{"formula": "Cd2SiAs4", "sg": "Pnma", "xc": "DFT-r2SCAN", "formation energy relative to the convex hull [meV/atom]": 6, "E_coh [eV/atom]": 2.79, "density ρ [g/cm3]": 5.41}
{"formula": "Mn3CrP6Te2O24", "sg": "P1", "xc": "r2SCAN+U", "formation energy relative to the convex hull [meV/atom]": 54, "density ρ [g/cm3]": 3.73, "heat of formation with spin-orbit effects included [eV/atom]": -2.166}
{"formula": "Hf2ON2", "sg": "P1", "xc": "DFT-r2SCAN", "formation energy relative to the convex hull [meV/atom]": 6, "E_coh [eV/atom]": 7.49, "density ρ [g/cm3]": 10.49, "heat of formation with spin-orbit effects included [eV/atom]": -2.460}
{"formula": "KSb(CO3)2", "sg": "C2/c", "xc": "DFT-r2SCAN", "formation energy relative to the convex hull [meV/atom]": 28, "E_coh [eV/atom]": 5.10, "density ρ [g/cm3]": 3.09, "heat of formation with spin-orbit effects included [eV/atom]": -1.524}
{"formula": "Ag3ReCl7", "sg": "Cm", "xc": "r2SCAN+rVV10", "formation energy relative to the convex hull [meV/atom]": 55, "E_coh [eV/atom]": 3.17, "density ρ [g/cm3]": 4.78, "heat of formation with spin-orbit effects included [eV/atom]": -0.735}
{"formula": "Rb5TlS4", "sg": "Pmmn", "xc": "r2SCAN+rVV10", "formation energy relative to the convex hull [meV/atom]": 51, "E_coh [eV/atom]": 2.95, "density ρ [g/cm3]": 3.32, "heat of formation with spin-orbit effects included [eV/atom]": -1.065}
{"formula": "Ca8Sb5Br", "sg": "I-4", "xc": "r2SCAN+rVV10", "formation energy relative to the convex hull [meV/atom]": 6, "E_coh [eV/atom]": 3.73, "density ρ [g/cm3]": 4.01, "heat of formation with spin-orbit effects included [eV/atom]": -1.357}
{"formula": "FrH2I", "sg": "Pmmn", "xc": "r2SCAN+rVV10", "formation energy relative to the convex hull [meV/atom]": 31, "density ρ [g/cm3]": 4.62, "heat of formation with spin-orbit effects included [eV/atom]": -0.837}
{"formula": "Tl4HgPu3O12", "sg": "C2/m", "xc": "r2SCAN+U", "formation energy relative to the convex hull [meV/atom]": 199, "density ρ [g/cm3]": 9.81}
{"formula": "barium hexafluoroarsenate", "sg": "P1", "xc": "r2SCAN+rVV10", "formation energy relative to the convex hull [meV/atom]": 0.0, "E_coh [eV/atom]": 4.04, "density ρ [g/cm3]": 4.05}
{"formula": "C24H30N2O6", "sg": "P1", "xc": "r2SCAN+rVV10", "formation energy relative to the convex hull [meV/atom]": 188, "E_coh [eV/atom]": 4.78, "density ρ [g/cm3]": 1.34}
{"formula": "CoGaIO6", "sg": "P-31c", "xc": "DFT-r2SCAN", "formation energy relative to the convex hull [meV/atom]": 86, "E_coh [eV/atom]": 3.85, "density ρ [g/cm3]": 6.00, "heat of formation with spin-orbit effects included [eV/atom]": -0.964}
{"formula": "K2U3WO12", "sg": "P-1", "xc": "r2SCAN+U", "formation energy relative to the convex hull [meV/atom]": 77, "density ρ [g/cm3]": 5.77}
{"formula": "sarabauite CaSb10O10S6", "xc": "DFT-r2SCAN", "formation energy relative to the convex hull [meV/atom]": 0.0, "E_coh [eV/atom]": 3.90, "density ρ [g/cm3]": 4.77, "heat of formation with spin-orbit effects included [eV/atom]": -1.163, "experiment": "density = 4.8 g/cm³ (sarabauite, directly measured, natural mineral)"}
{"formula": "In2SnO5", "sg": "Cmcm", "xc": "DFT-r2SCAN", "formation energy relative to the convex hull [meV/atom]": 58, "E_coh [eV/atom]": 4.58, "density ρ [g/cm3]": 6.29, "heat of formation with spin-orbit effects included [eV/atom]": -1.795}
{"formula": "ZrSnF6", "sg": "P2/c", "xc": "r2SCAN+rVV10", "formation energy relative to the convex hull [meV/atom]": 0.0, "E_coh [eV/atom]": 5.32, "density ρ [g/cm3]": 5.01, "heat of formation with spin-orbit effects included [eV/atom]": -3.471, "experiment": "ZrSnF6 (phase not stated): density = 4.21 g/cm³ (298 K)"}